DFT-r2SCAN predicts that Y2Ga3Al3 in Pmmm has an energy above the ground-state hull of 72 meV atom⁻¹, an atomization energy per atom of 3.92 eV per atom, a D(EF) of 0.37 per eV per atom, an unenhanced Sommerfeld coefficient γ of 6.96 mJ/(mol K²) and a mass density of 5.10 g/cm³.

DFT-r2SCAN gives RhZnAl4 in I4_1/amd an energy above the ground-state hull of 65 meV atom⁻¹, an atomization energy per atom of 3.95 eV per atom, a D(EF) of 0.37 per eV per atom, an unenhanced Sommerfeld coefficient γ of 5.16 mJ/(mol K²) and a mass density of 4.51 g/cm³.

DFT-r2SCAN gives WAl6 in Cmcm an energy above the ground-state hull of 125 meV atom⁻¹, an atomization energy per atom of 4.25 eV per atom, a D(EF) of 0.36 per eV per atom, an unenhanced Sommerfeld coefficient γ of 6.02 mJ/(mol K²), a mass density of 4.90 g/cm³ and a ΔEf with SOC of -0.022 eV per atom.

DFT-r2SCAN predicts that La2Pd6Si in R-3m has an energy above the ground-state hull of 0.0 meV atom⁻¹, an atomization energy per atom of 5.02 eV per atom, a D(EF) of 0.39 per eV per atom, an unenhanced Sommerfeld coefficient γ of 8.28 mJ/(mol K²) and a mass density of 9.33 g/cm³.

DFT-r2SCAN gives PaTcSiH2 in Cmcm an energy above the ground-state hull of 26 meV atom⁻¹, an atomization energy per atom of 4.92 eV per atom, a D(EF) of 0.57 per eV per atom, an unenhanced Sommerfeld coefficient γ of 6.70 mJ/(mol K²), a mass density of 10.07 g/cm³ and a ΔEf with SOC of -0.536 eV per atom.

DFT-r2SCAN predicts that BaSr3Pd2O4F4 in P4mm has an energy above the ground-state hull of 63 meV atom⁻¹, an atomization energy per atom of 5.00 eV per atom, a D(EF) of 0.22 per eV per atom, an unenhanced Sommerfeld coefficient γ of 7.4 mJ/(mol K²) and a mass density of 5.76 g/cm³.

DFT-r2SCAN gives Pd8Ga2Sb in C2/m an energy above the ground-state hull of 26 meV atom⁻¹, an atomization energy per atom of 4.22 eV per atom, a D(EF) of 0.38 per eV per atom, an unenhanced Sommerfeld coefficient γ of 9.9 mJ/(mol K²), a mass density of 10.83 g/cm³ and a ΔEf with SOC of -0.487 eV per atom.

DFT-r2SCAN predicts that La2InGe in Amm2 has an energy above the ground-state hull of 48 meV atom⁻¹, an atomization energy per atom of 4.34 eV per atom, a D(EF) of 0.48 per eV per atom, an unenhanced Sommerfeld coefficient γ of 4.48 mJ/(mol K²) and a mass density of 6.44 g/cm³.

DFT-r2SCAN predicts that Co3Rh2 in I4/mmm has an energy above the ground-state hull of 41 meV atom⁻¹, an atomization energy per atom of 5.00 eV per atom, a D(EF) of 0.78 per eV per atom, an unenhanced Sommerfeld coefficient γ of 9.25 mJ/(mol K²) and a mass density of 10.29 g/cm³.

DFT-r2SCAN gives HfTi2TaN4 in P2/m an energy above the ground-state hull of 101 meV atom⁻¹, an atomization energy per atom of 7.04 eV per atom, a D(EF) of 0.41 per eV per atom, an unenhanced Sommerfeld coefficient γ of 7.68 mJ/(mol K²), a mass density of 10.27 g/cm³ and a ΔEf with SOC of -1.686 eV per atom.

r2SCAN+U gives AgV6O15 in P-1 an energy above the ground-state hull of 4 meV atom⁻¹, a D(EF) of 0.09 per eV per atom, an unenhanced Sommerfeld coefficient γ of 4.6 mJ/(mol K²) and a mass density of 4.16 g/cm³.

DFT-r2SCAN gives YAgSi in P2_1/m an energy above the ground-state hull of 0.0 meV atom⁻¹, an atomization energy per atom of 4.52 eV per atom, a D(EF) of 0.09 per eV per atom, an unenhanced Sommerfeld coefficient γ of 0.63 mJ/(mol K²) and a mass density of 6.23 g/cm³.

DFT-r2SCAN predicts that ZrRhCu in Cmcm has an energy above the ground-state hull of 10 meV atom⁻¹, an atomization energy per atom of 5.59 eV per atom, a D(EF) of 0.64 per eV per atom, an unenhanced Sommerfeld coefficient γ of 4.50 mJ/(mol K²) and a mass density of 8.86 g/cm³.

DFT-r2SCAN gives Ti4NiCu in P4/mmm an energy above the ground-state hull of 1 meV atom⁻¹, an atomization energy per atom of 4.74 eV per atom, a D(EF) of 0.58 per eV per atom, an unenhanced Sommerfeld coefficient γ of 8.16 mJ/(mol K²) and a mass density of 5.85 g/cm³.

DFT-r2SCAN predicts that Sc6Ni2Sn in Immm has an energy above the ground-state hull of 13 meV atom⁻¹, an atomization energy per atom of 4.53 eV per atom, a D(EF) of 0.52 per eV per atom, an unenhanced Sommerfeld coefficient γ of 10.98 mJ/(mol K²), a mass density of 4.55 g/cm³ and a ΔEf with SOC of -0.448 eV per atom.

DFT-r2SCAN gives ordered PdIn0.5Ga0.5 in P6_3/mmc an energy above the ground-state hull of 10 meV atom⁻¹, an atomization energy per atom of 3.96 eV per atom, a D(EF) of 0.25 per eV per atom, an unenhanced Sommerfeld coefficient γ of 1.20 mJ/(mol K²) and a mass density of 9.62 g/cm³.